Computed values

CuAlO₂ [R3̄m, no. 166], temperature: 300
functional: Boltzmann equation in PET-MAD, on a structure that the potential relaxed and DFT didn't
share of the lattice thermal conductivity that is tunnelling between modes at 300 K by the Boltzmann equation in a learned potential: 0.30 %
share of the heat-carrying phonons' scattering that is by four-phonon collisions at 300 K by the Boltzmann equation in a learned potential: 9.4 %
free path beyond which half of the heat is carried at 300 K by the Boltzmann equation in a learned potential: 85.5 nm
lattice thermal conductivity along a at 300 K by the Boltzmann equation in a learned potential: 51.00 W/(m K)
lattice thermal conductivity along b at 300 K by the Boltzmann equation in a learned potential: 51.00 W/(m K)
lattice thermal conductivity along c at 300 K by the Boltzmann equation in a learned potential: 77.26 W/(m K)
measured: thermal conductivity = 3.5 W/(m K) (delafossite, 298 K, bulk material), thermal conductivity = 3.5 W/(m K) (delafossite, 298 K)

NaInSb3As [Pnma], temperature: 300
functional: Boltzmann equation in PET-MAD, on a structure that the potential relaxed and DFT didn't
share of the lattice thermal conductivity that is tunnelling between modes at 300 K by the Boltzmann equation in a learned potential: 10.34 %
share of the heat-carrying phonons' scattering that is by four-phonon collisions at 300 K by the Boltzmann equation in a learned potential: 15.5 %
free path beyond which half of the heat is carried at 300 K by the Boltzmann equation in a learned potential: 11.3 nm
lattice thermal conductivity along a at 300 K by the Boltzmann equation in a learned potential: 0.51 W/(m K)
lattice thermal conductivity along b at 300 K by the Boltzmann equation in a learned potential: 1.78 W/(m K)
lattice thermal conductivity along c at 300 K by the Boltzmann equation in a learned potential: 0.61 W/(m K)

ScAlB₂O₆ [R3̄, no. 148], temperature: 300
functional: Boltzmann equation in PET-MAD, on a structure that the potential relaxed and DFT didn't
share of the lattice thermal conductivity that is tunnelling between modes at 300 K by the Boltzmann equation in a learned potential: 2.14 %
share of the heat-carrying phonons' scattering that is by four-phonon collisions at 300 K by the Boltzmann equation in a learned potential: 3.1 %
free path beyond which half of the heat is carried at 300 K by the Boltzmann equation in a learned potential: 36.0 nm
lattice thermal conductivity along a at 300 K by the Boltzmann equation in a learned potential: 19.82 W/(m K)
lattice thermal conductivity along b at 300 K by the Boltzmann equation in a learned potential: 19.82 W/(m K)
lattice thermal conductivity along c at 300 K by the Boltzmann equation in a learned potential: 18.82 W/(m K)